According to r2SCAN+DMFT at 600 K with a fixed double counting, Mn2ZnC (space group R-3m) (double counting: fixed, bands: r2scan, kelvin: 600) has a magnetic ions' share of the states at the poorer edge of the gap by DMFT, taken as 0 if there is no gap or a wide band sets it of 0.00 %.
According to r2SCAN+DMFT at 600 K, OsCuO4 (space group Cmmm, No. 65) (double counting: following, kelvin: 600) has a magnetic ions' share of the states at the poorer edge of the gap by DMFT, taken as 0 if there is no gap or a wide band sets it of 0.00 %.
At the r2SCAN+DMFT at 600 K level, TaSc3N4 (space group Cmmm, No. 65) shows a magnetic ions' share of the states at the poorer edge of the gap by DMFT, taken as 0 if there is no gap or a wide band sets it of 0.00 %.
At the PBEsol+DMFT at 600 K level, Sr2CuNiN2 (space group P21/c) (double counting: following, bands: pbesol, kelvin: 600) shows a magnetic ions' share of the states at the poorer edge of the gap by DMFT, taken as 0 if there is no gap or a wide band sets it of 0.00 %.
According to r2SCAN+DMFT at 600 K with a fixed double counting, AlCo5Zr2B2 (space group P4/mbm, No. 127) (double counting: fixed, bands: r2scan, kelvin: 600) has a magnetic ions' share of the states at the poorer edge of the gap by DMFT, taken as 0 if there is no gap or a wide band sets it of 0.00 %.
According to PBEsol+DMFT at 600 K, cubic perovskite strontium chromite (double counting: following, bands: pbesol, kelvin: 600) has a magnetic ions' share of the states at the poorer edge of the gap by DMFT, taken as 0 if there is no gap or a wide band sets it of 0.00 %.
At the r2SCAN+DMFT at 600 K with a fixed double counting level, CoYC (space group P4_2/mmc, No. 131) (double counting: fixed, bands: r2scan, kelvin: 600) shows a magnetic ions' share of the states at the poorer edge of the gap by DMFT, taken as 0 if there is no gap or a wide band sets it of 0.00 %.
At the r2SCAN+DMFT at 300 K with a fixed double counting level, FeMnAs (space group P-62m, No. 189) (double counting: fixed, bands: r2scan, kelvin: 300) shows a magnetic ions' share of the states at the poorer edge of the gap by DMFT, taken as 0 if there is no gap or a wide band sets it of 0.00 %.